Calculated properties

- RbAgAlF₆ (C2), on the lattice of RbAgGaF6: PBEsol+D3(BJ) (remark: doubtful: the average over energy may be far from the value at the Fermi level itself, and can even change the other way) DOS near E_F (about ±0.2 eV) 0.682 states/eV per atom
- YZn3Co2 (Cmmm): EV93 DOS near E_F (about ±0.2 eV) 0.656 states/eV per atom, spin polarization P close to the Fermi level -23.76 %, maximum atom-resolved spin moment 1.233 μB
- Hf₂NbWC₄ (010) (C2/m), 4.7 Å film: DFT (r2SCAN) DOS near E_F (about ±0.2 eV) 0.424 states/eV per atom
- Sc₂Rh₄Pt₂B (101) (I4/mmm), 18.4 Å film: hybrid DFT (HSE06) DOS near E_F (about ±0.2 eV) 0.623 states/eV per atom
- C15 LaNi2 (Fd-3m): PBEsol+SOC DOS near E_F (about ±0.2 eV) 0.600 states/eV per atom
- SrAuZn₂Sn (Imm2): r2SCAN+rVV10+SOC DOS near E_F (about ±0.2 eV) 0.406 states/eV per atom
- Au2AgZn (P4/mmm), at 3 GPa: DFT (PBEsol) DOS near E_F (about ±0.2 eV) 0.270 states/eV per atom, avg. Fermi velocity v_F 10.51 10⁵ m/s
- UBiTe (P4/nmm): PBEsol+SOC DOS near E_F (about ±0.2 eV) 1.791 states/eV per atom, maximum atom-resolved spin moment 2.086 μB, maximum on-site orbital magnetic moment (absolute value) 3.185 μB
- Ti₄MoIr₃ (I4/mmm): vdW-DF-cx DOS near E_F (about ±0.2 eV) 0.537 states/eV per atom
- MgScCu₂ (Fm3̄m), -1% biaxial strain in the (111) plane: DFT (r2SCAN) DOS near E_F (about ±0.2 eV) 0.615 states/eV per atom, avg. Fermi velocity v_F 5.407 10⁵ m/s, energy difference ΔE with respect to the unstrained lattice 1.897 meV atom⁻¹, direction-averaged in-plane stress σ_ip (positive for tension) -1.909 GPa
- HfZr₂O (Cmmm), on the lattice of HfTi2O: LAK DOS near E_F (about ±0.2 eV) 0.317 states/eV per atom, avg. Fermi velocity v_F 6.002 10⁵ m/s
- LaMo₅ (P4/mmm): DFT (PBEsol) DOS near E_F (about ±0.2 eV) 1.019 states/eV per atom